Computed values

AlN(000-1) contacted by CrB2 / r2SCAN with HSE06 band edges (remark: this method failed its lab check) / barrier height Φ_Bn 2.66 eV / barrier height Φ_Bp 2.95 eV
In2Cu3Pd3 (#47) / DFT-r2SCAN / shortest Cu–Cu distance 2.72 Å / Pd–Cu nearest-neighbor distance 2.73 Å / Pd–In nearest-neighbor distance 2.74 Å
Zn5Au5Ag2 (#12) / DFT-r2SCAN / imaginary dielectric function ε_2 (interband only) at 0.5 eV 119 / imaginary dielectric function ε_2 (interband only) at 0.75 eV 56 / imaginary dielectric function ε_2 (interband only) at 1 eV 29 / imaginary dielectric function ε_2 (interband only) at 1.25 eV 15 / imaginary dielectric function ε_2 (interband only) at 1.5 eV 10 / imaginary dielectric function ε_2 (interband only) at 2 eV 11
ZnMg2O3 (#71) / DFT-r2SCAN / V/N 9 A^3/atom
VNb2TaC4 (#156) / PET-OMat-S (machine-learned potential) (remark: doubtful: the cell is unstable against strain in DFT) / stiffness matrix element C11 250.1 GPa / stiffness matrix element C12 331.2 GPa / stiffness matrix element C13 111.7 GPa / stiffness matrix element C33 324.3 GPa / stiffness matrix element C44 98.01 GPa
Mn3Sc3Ge2Si (#189) / DFT-r2SCAN / logarithmic volume derivative of the magnetic moment 0.82 / bulk modulus B 94.6 GPa
V3Fe2Pt3 (Immm) / DFT-r2SCAN / imaginary dielectric function ε_2 (interband only) at 0.5 eV 68 / imaginary dielectric function ε_2 (interband only) at 0.75 eV 51 / imaginary dielectric function ε_2 (interband only) at 1 eV 35 / imaginary dielectric function ε_2 (interband only) at 1.25 eV 33 / imaginary dielectric function ε_2 (interband only) at 1.5 eV 28 / imaginary dielectric function ε_2 (interband only) at 2 eV 29
In2GaNaCl6 (#148) / DFT-PBEsol / V/N 25 A^3/atom
InAuBa2 (#123) / DFT-r2SCAN / imaginary dielectric function ε_2 (interband only) at 3 eV 6.0 / imaginary dielectric function ε_2 (interband only) at 5 eV 4.0
YAg6O8Cl (Fm-3m) / DFT-r2SCAN / Ag 4d orbital occupancy per atom 9.3 / mean energy of the filled silver 4d states measured from the Fermi level -4.16 eV / Y 4d orbital occupancy per atom 1.1 / mean energy of the filled yttrium 4d states measured from the Fermi level -4.32 eV / Cl 3p orbital occupancy per atom 5.7 / mean energy of the filled chlorine 3p states measured from the Fermi level -1.77 eV
GaIr4La2Ge3 (#115) / DFT-r2SCAN / small-sphere absorption in water over the 400–700 nm range 16 μm²/μm³ / small-sphere absorption in water over the 700–1350 nm range 5.5 μm²/μm³
TiNa2O3 (#15) / DFT-r2SCAN / mean force-constant self-term for Na 72 N/m / mean force-constant self-term for Ti 482 N/m / mean force-constant self-term for O 205 N/m
BaSb2B2O7 (R32) / DFT-r2SCAN / bulk/shear modulus ratio 2.29 / speed of sound (longitudinal) 5.03 km/s / shear wave velocity 2.64 km/s / mean sound velocity v_m 2.96 km/s / Debye temp. 367 K / theoretical minimum κ_L 1.0 W m⁻¹ K⁻¹
BaCaMgSbP (Cmc21), Ni on Mg's site, in the growth that favours it most / r2SCAN+rVV10 with HSE06 band edges / defect formation energy of the +3 charge state for E_F at the valence band edge 1.97 eV / defect formation energy of the +2 charge state for E_F at the valence band edge 1.70 eV / defect formation energy of the +1 charge state for E_F at the valence band edge 1.46 eV / defect formation energy of the 0 charge state for E_F at the valence band edge 1.52 eV / defect formation energy of the -1 charge state for E_F at the valence band edge 2.28 eV / defect formation energy of the -2 charge state for E_F at the valence band edge 3.74 eV
MgNa6S4 (#186), point defect V_S, site 2b at 1/3 2/3 0.06 / DFT-HSE06 (remark: further charges may be stable) / trap level E_t − E_v (2+/+) 1.92 eV / trap depth E_c − E_t (2+/+) 1.64 eV / trap level E_t − E_v (+/0) 2.54 eV / trap depth E_c − E_t (+/0) 1.02 eV
Sr8InSn2 (C2/m), 119Sn Mössbauer spectrum / DFT-r2SCAN / δ_IS (Sn, rel. to CaSnO3 or SnO2) 1.89 mm/s